Simulation summary

When Al7 Au1 La2 (space group P-4m2) is calculated with r2SCAN, the lanthanum 5d density of states at the Fermi energy per eV per lanthanum atom is 0.34, the lanthanum 4f density of states at the Fermi energy per eV per lanthanum atom is 0.098, the gold 5d density of states at the Fermi energy per eV per gold atom is 0.044 and the aluminum 3p density of states at the Fermi energy per eV per aluminum atom is 0.16.
When Cu2 Zn1 (space group Cmcm) is calculated with r2SCAN, the copper 3d density of states at the Fermi energy per eV per copper atom is 0.075 and the zinc 3d density of states at the Fermi energy per eV per zinc atom is 0.007.
We ran r2SCAN on HfZrNi2Cu2In2 (space group P-4m2) and found that its hafnium 5d density of states at the Fermi energy per eV per hafnium atom is 0.62, its zirconium 4d density of states at the Fermi energy per eV per zirconium atom is 0.69, its nickel 3d density of states at the Fermi energy per eV per nickel atom is 0.39, its copper 3d density of states at the Fermi energy per eV per copper atom is 0.12, its indium 5s density of states at the Fermi energy per eV per indium atom is 0.010 and its indium 5p density of states at the Fermi energy per eV per indium atom is 0.21.
We ran r2SCAN on TaPtGe (space group Pnma) and found that its tantalum 5d density of states at the Fermi energy per eV per tantalum atom is 0.80, its platinum 5d density of states at the Fermi energy per eV per platinum atom is 0.33, its germanium 4s density of states at the Fermi energy per eV per germanium atom is 0.010 and its germanium 4p density of states at the Fermi energy per eV per germanium atom is 0.16.
We ran r2SCAN on Au6 Ge2 Sb1 (space group C2/m) and found that its gold 5d density of states at the Fermi energy per eV per gold atom is 0.098, its germanium 4s density of states at the Fermi energy per eV per germanium atom is 0.079, its germanium 4p density of states at the Fermi energy per eV per germanium atom is 0.47, its antimony 5s density of states at the Fermi energy per eV per antimony atom is 0.044 and its antimony 5p density of states at the Fermi energy per eV per antimony atom is 0.56.
When Al5 Ni4 Ru1 (space group P4/mmm) is calculated with r2SCAN, the nickel 3d density of states at the Fermi energy per eV per nickel atom is 0.55, the ruthenium 4d density of states at the Fermi energy per eV per ruthenium atom is 0.66 and the aluminum 3p density of states at the Fermi energy per eV per aluminum atom is 0.23.
When Ir1 Nb1 Rh1 Ru1 (space group Pmmm) is calculated with r2SCAN, the niobium 4d density of states at the Fermi energy per eV per niobium atom is 0.32, the ruthenium 4d density of states at the Fermi energy per eV per ruthenium atom is 1.05, the rhodium 4d density of states at the Fermi energy per eV per rhodium atom is 0.52 and the iridium 5d density of states at the Fermi energy per eV per iridium atom is 0.53.
We ran r2SCAN on C15 YFe2 and found that its yttrium 4d density of states at the Fermi energy per eV per yttrium atom is 0.76 and its iron 3d density of states at the Fermi energy per eV per iron atom is 0.94.